Calculated properties

Crystal; Space group; Case; Theory; Remark; Result; measured
orthorhombic Co2MoW3; Fmm2; in the Nb3MoCo2 lattice; DFT-PBEsol; -; "density of states within about 0.2 eV of the Fermi level 0.959 states/eV per atom; Drude plasma energy (mean over directions) 3.458 eV; resistivity times mean free path, ρλ (mean over directions) 10.86 10⁻¹⁶ Ω m²"; -
chalcopyrite CdSb2Si; -; Li_{Cd} center; DD-RSH-CAM; -; "transition level above valence band (0/-1) 0.01 eV; transition level below conduction band (0/-1) 0.93 eV"; -
tetragonal Ag9Cu; P4/mmm; -; GFN1-xTB (tight binding); -; lowest optical phonon at the zone centre (negative if imaginary) 28.92 cm⁻¹; -
Ti2CoPt2CuAl2; P-4m2; -; DFT-r2SCAN; -; "states at the Fermi level per eV per atom of its element (Ti 3d) 0.45; states at the Fermi level per eV per atom of its element (Co 3d) 0.13; states at the Fermi level per eV per atom of its element (Pt 5d) 0.15; states at the Fermi level per eV per atom of its element (Cu 3d) 0.099; states at the Fermi level per eV per atom of its element (Al 3p) 0.12"; -
tetragonal Ba3Ni2O6; I4/mmm; -; DFT-HSE06; -; theoretical band gap 0.00 eV; -
rhombohedral AlAsSeZn; R3m; Al_{Zn} center, at the chemical potential limit most favorable to the defect; r2SCAN with HSE06 band edges; -; "formation energy with Fermi level at valence band top (charge +1) -1.10 eV; formation energy with Fermi level at valence band top (charge 0) 1.30 eV; formation energy with Fermi level at valence band top (charge -1) 4.00 eV"; -
orthorhombic Fe3Ge4Mg2; Fmmm; -; DFT-r2SCAN; -; magnetic moment 0.00 μB per atom; -
monoclinic PoS6Se5W6; C2/m; -; r2SCAN+D4; -; bulk modulus 51 GPa; -
tetragonal BaBe2N2; I4/mcm; -; DFT-HSE06; -; theoretical band gap 2.32 eV; -
tetragonal Au4HfZr; P4/mmm; -; DFT-r2SCAN; -; "mean field temperature 128 K; Curie Weiss temperature 128 K"; -
tetragonal Ba2BiCa2OP; I4mm; -; r2SCAN + SOC; The undoped crystal's own electrons and holes change the coefficient by 10 μV/K or more up to 10¹⁸ per cm³ at 300 K, up to 10¹⁹ at 600 K and up to 10¹⁹ at 900 K, and the second set's often at heavier doping and lower temperature too. Those values hang on the gap, and on giving electrons and holes the same relaxation time. r2SCAN usually makes a gap too narrow. HSE06 gives these bands a gap of 0.37 eV; "undoped conductivity over relaxation time (a, 300 K) 0.044 ×10¹⁸ per Ω m s; undoped conductivity over relaxation time (a, 600 K) 0.70 ×10¹⁸ per Ω m s; undoped conductivity over relaxation time (a, 900 K) 2.2 ×10¹⁸ per Ω m s; undoped conductivity over relaxation time (c, 300 K) 0.0028 ×10¹⁸ per Ω m s; undoped conductivity over relaxation time (c, 600 K) 0.041 ×10¹⁸ per Ω m s; undoped conductivity over relaxation time (c, 900 K) 0.10 ×10¹⁸ per Ω m s"; -
tetragonal Ga4InSr5; P4/mmm; -; DFT-r2SCAN; -; "elastic constant (C11) 53.3 GPa; elastic constant (C12) 14.3 GPa; elastic constant (C13) 16.6 GPa; elastic constant (C33) 56.3 GPa; elastic constant (C44) 30.3 GPa; elastic constant (C66) 30.1 GPa"; -
alpha-mercury(II) chromate; -; -; DFT-r2SCAN; -; "elastic constant (C44) 13.0 GPa; elastic constant (C55) 16.4 GPa; elastic constant (C66) 21.3 GPa; elastic constant (C15) -5.3 GPa; elastic constant (C25) -4.2 GPa; elastic constant (C35) -1.0 GPa"; -
MgLa2CN; Cmme; 2 + 2 superlattice; PET-OMAD-S (machine-learned potential); -; bulk modulus 70 GPa; -
K2BaGeSe4; I-42m; -; r2SCAN+rVV10; -; "electrons per atom (filled shells, Ge 4p) 2.3; electrons per atom (filled shells, Se 4p) 4.9; band centre from the valence band top (filled shells, Se 4p) -1.39 eV"; -
tetragonal CoCr2Mn; P4mm; -; DFT-r2SCAN; -; "mean Bader charge (Cr) 0.23 e; mean Bader charge (Mn) 0.19 e; mean Bader charge (Co) -0.66 e"; -
cubic Cs4F12Hg3K; Im-3m; -; DFT-r2SCAN; -; bulk modulus 44 GPa; -
triclinic Fe2NbO24P6V3; P1; -; DFT-HSE06; -; theoretical band gap 2.56 eV; -
orthorhombic BaSrZn3; Cmcm; -; r2SCAN+rVV10; -; "field gradient Vzz (Ba) 0.27 ×10²¹ V/m²; field gradient's asymmetry (Ba) 0.19; quadrupole coupling size (Ba) 1.54 MHz; highest NQR line (Ba) 0.775 MHz; field gradient Vzz (Sr) -2.05 ×10²¹ V/m²; field gradient's asymmetry (Sr) 0.02"; -
rhombohedral Cr3Cu2S8Ti; R-3m; -; DFT-r2SCAN; -; magnetic moment 0.58 μB per atom; -
orthorhombic Ag3Ga2La; Cmmm; -; DFT-r2SCAN; -; "absorption of a small sphere in water (400 to 700 nm) 20 μm²/μm³; absorption of a small sphere in water (700 to 1350 nm) 5.8 μm²/μm³"; -
cubic K2O(111) on top of zinc-blende BeTe(110); -; -; r2SCAN+rVV10; -; "work of separation 0.211 J/m²; shortest distance across 3.52 Å; interface dipole -1.31 eV"; -
monoclinic Au2F8Zn; P21/c; Fe_{Zn} center; r2SCAN with HSE06 band edges; -; "transition level above valence band (+1/0) 2.27 eV; transition level below conduction band (+1/0) 1.65 eV"; -
ilmenite magnesium titanium trioxide; -; -; vdW-DF-cx; -; "isotropic shear modulus 88.9 GPa; isotropic Young's modulus 227 GPa; isotropic Poisson's ratio 0.276; elastic constant C11 324 GPa; elastic constant C12 138 GPa; elastic constant C13 88.0 GPa"; -
cubic Cu3O12Sn4Sr; Im-3; -; DFT-r2SCAN; -; "field gradient Vzz (Sr) 0.00 ×10²¹ V/m²; field gradient Vzz (Cu) -7.64 ×10²¹ V/m²; field gradient's asymmetry (Cu) 0.22; quadrupole coupling size (Cu) 40.6 MHz; highest NQR line (Cu) 20.5 MHz; field gradient Vzz (Sn) -0.67 ×10²¹ V/m²"; -
high-temperature yttrium tetrahydroborate; -; Zr_{Y} center; r2SCAN with HSE06 band edges; further charges may be stable; "zero phonon line (hole capture at charge 0) 4.16 eV; relaxation energy (hole capture at charge 0) 0.64 eV; mean phonon energy (hole capture at charge 0) 131 meV; lower bound on the Huang Rhys factor (hole capture at charge 0) 4.9; classical barrier to nonradiative capture (hole capture at charge 0) 4.83 eV; emission peak if radiative (hole capture at charge 0) 3.52 eV"; -
rhombohedral K7LaO24RhTa7; R3m; -; DFT-r2SCAN; -; formation energy -2.86 eV per atom; -
Cr6GaSi; Pm-3; -; DFT-r2SCAN; -; formation energy -0.04 eV per atom; -
tetragonal diplatinum silicide (Pt2Si); I4/mmm; -; revTPSS; -; formation energy -0.69 eV per atom; formation enthalpy -213 kJ/mol (298 K)
tetragonal AsCoLi; P4/nmm; -; r2SCAN + SOC; -; "orbital moments (spins along [1 −1 0], Co) 0.047 μB; orbital moments (spins along [110], Co) 0.030 μB"; -
triclinic C14H10O5; P-1; -; r2SCAN+rVV10; -; "mean Bader charge (C) 0.30 e; mean Bader charge (H) 0.20 e; mean Bader charge (O) -1.23 e"; -
tetragonal Cu2FeIr; P4mm; -; PET-OMat-S (machine-learned potential); not the ground state; lowest optical phonon at the zone centre (negative if imaginary) 117.7 cm⁻¹; -